DFT results

We ran r2SCAN on Zr7Zn2Te2 (space group Imm2, orthorhombic) and found that its theoretical density is 7.00 g/cc, its E_hull (compound itself excluded from the hull) is 46 meV/atom, its energy of cohesion is 4.78 eV atom⁻¹ and its total density of states (TDOS) at EF is 0.91 per eV per atom.